First-principles data

crystal & space group & theory & volume-normalized absorption cross section of a small nanosphere in water (400–700 nm) [μm²/μm³] & volume-normalized absorption cross section of a small nanosphere in water (700–1350 nm) [μm²/μm³] \\
\hline
Mn$_{5}$Si & Cmmm & DFT-r2SCAN & 14 & 5.3 \\
CaRhZn$_{4}$ & Pmma & DFT-r2SCAN & 23 & 3.8 \\
Au$_{2}$P$_{2}$Se$_{6}$ & C2/m & r2SCAN+rVV10 & 9.5 & 7.1 \\
FeIr$_{3}$ & I4/mmm & DFT-r2SCAN & 7.1 & 2.5 \\
ZrAg3 & Pmmn & DFT-r2SCAN & 21 & 5.5 \\
La$_{3}$CuZn$_{2}$ & P4/mmm & DFT-r2SCAN & 21 & 5.7 \\
BaZn$_{3}$Al$_{2}$ & Cmcm & DFT-r2SCAN & 11 & 3.4 \\
ZrAl$_{2}$Si & I4/mmm & DFT-r2SCAN & 8.3 & 4.5 \\
Mg$_{8}$ZnGa$_{2}$ & Immm & DFT-r2SCAN & 6.4 & 2.8 \\
In2Sn2Bi3 & Cmmm & r2SCAN+rVV10 & 7.0 & 1.3 \\
NbWMo$_{14}$ & P4/mmm & DFT-r2SCAN & 9.2 & 4.3 \\
Ca4SiSb & P4/mmm & DFT-r2SCAN & 8.7 & 2.7 \\
TiCo2Zn & P4/mmm & DFT-r2SCAN & 9.7 & 2.9 \\
Sc$_{4}$NiAg$_{3}$ & P4/mmm & DFT-r2SCAN & 25 & 10 \\
CeEuN$_{2}$ & R$\bar{3}$m & DFT-r2SCAN & 11 & 6.2 \\
Ag$_{5}$TeS$_{6}$ & C2/m & DFT-r2SCAN & 17 & 12 \\